EAM (force field) gives Al6NiCo5 (P2/m) a unit cell volume (12 atoms) of 157.4 Å³ and a volume per atom of 13.11 Å³.

OFR2 predicts that cubic FeBaO3 (Pm-3m) has a unit cell volume (5 atoms) of 59.16 Å³.

SCAN gives alpha-dysprosium a unit cell volume (2 atoms) of 62.02 Å³ and a volume per atom of 31.01 Å³.

SevenNet-0 (machine-learned potential) gives W3GeSi5 (Imm2) a unit cell volume (Z = 2) of 251.3 Å³ and a volume per atom of 13.96 Å³.